| compound | functional | remark | vibrational entropy (300 K) [k_B per atom] | E_ZPE [meV per atom] |
|---|---|---|---|---|
| amorphous Si54Mg40B6 oxynitride with 35% N | r2SCAN+rVV10 | a learned potential made the glass | 1.64 | 97.2 |
| a-GeAsS (atomic ratio Ge:As:S = 40:25:35) | r2SCAN+rVV10 | a learned potential made the glass | 4.05 | 34.8 |
| amorphous La90Zr10 oxynitride with 39% N | r2SCAN+rVV10 | a learned potential made the glass | 3.30 | 47.9 |
| a-MoSi (atomic ratio Mo:Si = 51:49) | DFT-r2SCAN | a learned potential made the glass | 3.09 | 45.6 |
| FeMoP metallic glass (atomic ratio Fe:Mo:P = 69:7:24) | DFT-r2SCAN | a learned potential made the glass | 3.38 | 40.5 |
| a-Zn13.9In10.3Si10.3Hf5.2O60.3 | r2SCAN+rVV10 | a learned potential made the glass | 2.41 | 73.6 |
| a-Ti19.2Al17O63.8 | r2SCAN+rVV10 | a learned potential made the glass | 1.82 | 82.2 |
| a-Hf25.1Sr15.4O47.6N11.9 | r2SCAN+rVV10 | a learned potential made the glass | 2.80 | 60.2 |
| a-Sn22.1In13.5O64.4 | r2SCAN+rVV10 | a learned potential made the glass | 2.48 | 66.0 |
| amorphous Hf62Si38 oxynitride with 50% N | r2SCAN+rVV10 | a learned potential made the glass | 2.10 | 83.0 |
| a-In25.9Si5.8Sn3.9Zn3.1O61.3 | r2SCAN+rVV10 | a learned potential made the glass | 2.50 | 68.3 |
| a-Si13.3Al10P10O66.7 | r2SCAN+rVV10 | a learned potential made the glass | 1.73 | 103 |
| a-Si:H (88 at.% Si and 12 at.% H, density 2.281 g/cm³) | r2SCAN+rVV10 | a learned potential made the glass | 2.29 | 76.3 |
| amorphous Fe71B21Si8 | DFT-r2SCAN | a learned potential made the glass | 2.86 | 51.6 |
| a-GeAsSbTe (atomic ratio Ge:As:Sb:Te = 30:12:13:45) | r2SCAN+rVV10 | a learned potential made the glass | 5.46 | 21.4 |
| amorphous Zr42Al23Hf18Si17 oxide | r2SCAN+rVV10 | a learned potential made the glass | 2.03 | 79.4 |